formula	space group	theory	harmonic average of the effective mass of holes over crystal directions [mₑ]
Ga2Al2NP3	Cm, No. 8	TPSS	0.279